Na2AuSb (space group Cmcm, orthorhombic), self-localized electron | r²SCAN+rVV10 (remark: no self-trapped carrier was found) | trapping energy: 0.00 eV
Na3SiTe3 (space group P21/c) | r²SCAN+rVV10 | energy above hull (E_hull): 4 meV atom⁻¹ | atomization energy per atom: 3.05 eV per atom | calculated density: 3.75 g cm⁻³ | formation energy per atom including spin-orbit coupling: -0.800 eV per atom [measured: density 3.7 g/cm³ (K6Sn2Te6 type, direct density measurement)]
Ge–Se–S glass (48 at.% Ge, 15 at.% Se and 37 at.% S) | r²SCAN+rVV10 (remark: a learned potential made the glass) | mass density (ρ): 3.910 g cm⁻³ | modulus of elasticity: 31.121 GPa | average coordination number: 2.943 | bond length (mean): 2.387 angstrom | energy of formation: -0.162 eV per atom
Sr2ZnBiSb (space group Cmc21) | r²SCAN+rVV10 | shear modulus of elasticity: 21.0 GPa | modulus of elasticity: 52.9 GPa | Poisson's ratio σ: 0.26 | calculated density: 5.82 g cm⁻³ | B: 35.0 GPa | universal anisotropy index (5G_V/G_R + K_V/K_R − 6): 0.89
WSeS (space group P-6m2, hexagonal), F_{Se} center | HSE06 (remark: further charges may be stable) | (+/0) thermodynamic transition level above the valence band edge: 1.03 eV | (+/0) thermodynamic transition level below the conduction band edge: 0.15 eV
RbGdTe2 (space group R-3m, rhombohedral) | PET-OMat-S (machine-learned potential) | VRH shear modulus G: 15.27 GPa | Hill-averaged Young's modulus: 38.29 GPa | elastic stiffness constant C11: 48.50 GPa | elastic stiffness constant C12: 13.77 GPa | elastic stiffness constant C13: 16.22 GPa | elastic stiffness constant C33: 43.81 GPa
SrCaGa4O8 (space group Imm2, orthorhombic), temperature: 300 K | r²SCAN | κ_L,a: 1.7 W m⁻¹ K⁻¹ | lattice contribution to the b-axis thermal conductivity: 1.5 W m⁻¹ K⁻¹ | κ_lat (c axis): 1.7 W m⁻¹ K⁻¹
KIrS2 (space group P-3m1, trigonal) | LDA | incompressibility: 89 GPa